DFT results

| Crystal | Symmetry | Method | Spin magnetisation [T] |
|---|---|---|---|
| intermetallic Pd₃Pt | I4/mmm, #139 | r2SCAN + spin-orbit coupling | 0.33 |
| cobalt zinc arsenide (Co₆ZnAs₄) | P-6m2, #187 | r2SCAN + spin-orbit coupling | 0.23 |
| MoNi5Pt6 | Immm | r2SCAN + spin-orbit coupling | 0.15 |
| Ni4Cu2Zn | C2/m | r2SCAN + spin-orbit coupling | 0.22 |
| NiPd6Zn2 | P42/mnm | r2SCAN + spin-orbit coupling | 0.12 |
| intermetallic Pd₁₂Pt₃Zn | P4/mmm, #123 | r2SCAN + spin-orbit coupling | 0.15 |
| hexagonal Laves phase V₂Zr | - | r2SCAN + spin-orbit coupling | 0.23 |
| intermetallic TaNi₅Rh₂ | Pbam, #55 | r2SCAN + spin-orbit coupling | 0.39 |
| intermetallic La₂CoAgGa | P2₁/m, #11 | r2SCAN + spin-orbit coupling | 0.08 |
| Sc4Co2NiIr | R-3m | r2SCAN + spin-orbit coupling | 0.12 |
| Mn2Ni4GaAl | P4/mmm | r2SCAN + spin-orbit coupling | 1.17 |
| manganese iridium germanide (Mn₄Ir₇Ge₆) | Im-3m, #229 | r2SCAN + spin-orbit coupling | 0.83 |